r²SCAN+rVV10 run on C₁₁H₂₃FeN₂SSi₂ (space group P-1, #2) finished: computed E_gap = 1.9 eV
DFT-HSE06 run on barium tin oxide BaSn₃O₄ (space group P-62c, #190) finished: computed E_gap = 2.6 eV
HSEsol run on copper zinc bromide Cu₂ZnBr₄ (space group I-42m, #121), (101) facet, 10.0 Å thick layer finished: computed E_gap = 3.2 eV
MS0 run on tantalum ruthenium carbide TaRuC (space group P-62m, #189), cell parameters taken from ZrRuC finished: computed E_gap = 0.0 eV
DFT-HSE06 run on bismuth selenide Bi₁₀Se₃ (space group R-3m, #166) finished: computed E_gap = 0.0 eV
DFT-HSE06 run on FrSmZnSe3 (space group Cmcm) (remark: 4f levels left out) finished: computed E_gap = 2.9 eV
DFT-r2SCAN run on ordered Mg₀.₄Hg₀.₂Zn₀.₄O (space group R3m, #160), 6 GPa finished: computed E_gap = 0.3 eV
DFT-HSE06 run on cesium indium sulfide CsIn₅S₈ (space group C2/m, #12) finished: computed E_gap = 2.4 eV
DFT-HSE06 run on barium tin oxide Ba₃SnO (space group P6₃/mmc, #194) finished: computed E_gap = 0.5 eV
DFT-HSE06 run on LaBN (space group Cmcm, #63) finished: computed E_gap = 0.0 eV
DFT-HSE06 run on SrTcO₄F (space group C2/m, #12) finished: computed E_gap = 4.7 eV
DFT-HSE06 run on K₃BiP₂S₈ (space group P2₁2₁2₁, #19) finished: computed E_gap = 2.9 eV